First-principles data

crystal & space group & method & result \\
\hline
Na2Zr5Se8 & C2/m & r2SCAN & unit cell volume (30 atoms) 669.3 Å³ \\
W2O3S3 & Cmm2 & PBE+D3(BJ) & unit cell volume (16 atoms) 359.0 Å³ \\
In2MoO5 & C2/c & r2SCAN+U & unit cell volume 388.5 Å³; number of atoms in the cell 32 \\
BaRaPd2O6 & P3m1 & MS1 & unit cell volume (Z = 1) 156.9 Å³; volume per atom 15.69 Å³ \\
scandium yttrium indium nitride Sc4YInN6 & Pm & MACE-MPA-0 (machine-learned potential) & unit cell volume (12 atoms) 147.3 Å³ \\
holmium tantalum nitride Ho3TaN4 & Pm-3m & r2SCAN & unit cell volume 104.6 Å³; number of atoms in the cell 8 \\
AgCrO2 & C2/m & PBE & unit cell volume (8 atoms) 97.08 Å³ \\
Zn6SSe4Te & P3m1 & PET-OMat-S (machine-learned potential) & unit cell volume (12 atoms) 287.9 Å³ \\
Zn2SnGeO6 & Ima2 & PBE & unit cell volume 635.0 Å³; number of atoms in the cell 40 \\
Ag8Be4Sn2TaMoTe16 & P1 & r2SCAN+rVV10 & unit cell volume (32 atoms) 937.9 Å³ \\
silver lead oxide Ag2PbO2 & C2/c & r2SCAN & unit cell volume (Z = 4) 353.4 Å³ \\
BaY2O2 & I4/mmm & r2SCAN-L & unit cell volume 286.9 Å³; number of formula units Z 2 \\
BaCa3W2O6F8 & P1 & PBEsol & unit cell volume 283.8 Å³; number of formula units Z 1 \\
Ca3S2F2 & R-3m & r2SCAN & unit cell volume (hexagonal axes) 397.5 Å³; number of formula units Z 3 \\
magnesium indium nitride Mg6In2N & Fm-3m & HSEsol+SOC & unit cell volume 681.4 Å³; number of atoms in the cell 36 \\
PtSi39 & I-4 & r2SCANh & unit cell volume (Z = 2) 1601 Å³ \\
intermetallic MgSc2Ir & P4/mmm & PET-OMat-S (machine-learned potential) & unit cell volume 81.68 Å³; number of atoms in the cell 4 \\
zinc beryllium oxide Zn2Be5O7 & C2 & r2SCAN & unit cell volume (Z = 2) 225.1 Å³; volume per atom 8.040 Å³ \\
cadmium sulfide CdS & P63mc & Stillinger-Weber (force field) & unit cell volume (32 atoms) 794.6 Å³; volume per atom 24.83 Å³ \\
Au4SiP & R-3m & r2SCAN & unit cell volume (hexagonal axes, 18 atoms) 328.4 Å³ \\
Ca3Mg3Al4C4O4 & R-3m & HSE06 & unit cell volume (hexagonal axes, 54 atoms) 646.4 Å³; volume per atom 11.97 Å³ \\
intermetallic CaMg5Pt2 & Immm & r2SCAN & unit cell volume 345.8 Å³; number of atoms in the cell 16 \\
indium aluminum nitride In3AlN4 & P3m1 & GFN1-xTB (tight binding) & unit cell volume 129.0 Å³; number of formula units Z 1; volume per atom 16.12 Å³ \\
intermetallic Zr8HfTiGa2 & I4/mmm & HSE06 & unit cell volume (24 atoms) 513.4 Å³; volume per atom 21.39 Å³ \\